DFT results

With r2SCAN, we obtain for cubic Ba₂BiInO₆ (Fm3̄m) a unit cell volume of 606.4 Å³ and a number of formula units Z of 4. Calculations on orthorhombic Au₂HgP₂ (Cmcm) with r2SCAN+rVV10 yield a cell volume V of 412.6 Å³ and a number of atoms in the cell of 20. Calculations on tetragonal Zr₄Pd₂BiSb₅ (I4̄2m) with PBEsol yield a unit cell volume of 530.8 Å³, a number of formula units Z of 2 and a volume per atom of 22.12 Å³. Calculations on tetragonal TiMoCo₂Ge₂ (I4̄2d) with r2SCAN+rVV10 yield a unit cell volume of 345.1 Å³, a number of atoms in the cell of 24 and a volume per atom of 14.38 Å³. Calculations on orthorhombic PtCd₂Zn (Pmm2) with PET-MAD-S 1.6 (machine-learned potential) yield a conventional cell volume of 69.31 Å³ and a number of formula units Z of 1. With r2SCAN+U, we obtain for double perovskite Ba₂ZnMoO₆ a volume of the unit cell of 533.6 Å³ and a number of atoms in the cell of 40. Calculations on cubic CaLaPdAu (F4̄3m) with PBEsol yield a volume of the unit cell of 373.9 Å³ and a number of formula units Z of 4. With r2SCAN+rVV10, we obtain for trigonal Sr₃Cu₂Cd₂Sb₄ (P3̄m1) a conventional cell volume (Z = 1) of 303.4 Å³.